Calculated properties

Calculations on LiRuO3 [P2_1/m] with MACE-MPA-0 (machine-learned potential) (remark: doubtful: it relaxed to a cell whose proportions differ from the given one's by over 8%) yield a volume of the conventional unit cell (Z = 2) of 126.0 Å³.